Calculations on Fe5Sb4 (P63/mmc) with GGA-PBE yield a total magnetic moment per formula unit of 3.03 μB.

Calculations on BiI2La2 (No. 166) with rev-vdW-DF2 yield a total magnetic moment per formula unit of 0.00 μB.

Calculations on NiPd2F9 (P321) with r²SCAN yield a total magnetic moment per formula unit of 1.00 μB.

Calculations on Se3Sn (No. 63) with rev-vdW-DF2 yield a total magnetic moment per formula unit of 0.00 μB.

Calculations on Fe2GeMnSi (No. 25) with GGA-PBEsol (remark: another spin order may be lower) yield a total magnetic moment per formula unit of 4.72 μB.

Calculations on Ga2S2Sc4Si2SrY (No. 59) with r²SCAN yield a total magnetic moment per formula unit of 0.00 μB.

With PBEsol+SOC, we obtain for Sr2Ag2NiO2Se2 (I4/mmm) (remark: other calculations of this phase find no net moment) a total magnetic moment per formula unit of 0.84 μB.

With r²SCAN, we obtain for Mg2O12Rb2S3 (No. 198) a total magnetic moment per formula unit of 0.00 μB.

With DFT-LDA, we obtain for CoFeNi (No. 156) (remark: another spin order may be lower) a total magnetic moment per formula unit of 4.72 μB.

Calculations on GeSb31Si16Zn16 (No. 5) with HSEsol yield a total magnetic moment per formula unit of 0.00 μB.

With HSE, we obtain for F6HfRb2 (No. 87) a total magnetic moment per formula unit of 0.00 μB.

With r²SCAN, we obtain for AgAuO2 (No. 14) a total magnetic moment per formula unit of 0.00 μB.